Calculated properties

Crystal, Space group, Theory, Remark, Result
I4/mcm diiron boride (001) contact on I41/a zirconium germanate (001), -, r2SCAN+rVV10 with HSE06 band edges, this method failed a lab check: a barrier's change between two metals on one substrate, n-type Schottky barrier 1.94 eV; p-type Schottky barrier 3.88 eV
GaMg2SbN4, No. 31, G0W0 with the Wannier-Mott model (from r2SCAN), with the binding by the Wannier-Mott model, calculated optical gap E_opt from G_0W_0 plus the Bethe-Salpeter equation 2.94 eV; lowest G₀W₀-BSE excitation energy at Q = 0 2.94 eV
TaTi3Hf, No. 2, r²SCAN, -, electronic density of states N(EF) with SO coupling 1.00 per eV per atom; cohesive energy with SOC 5.42 eV per atom
PuLaNa2Se4, No. 10, r2SCAN+rVV10, -, formation enthalpy -1.89 eV per atom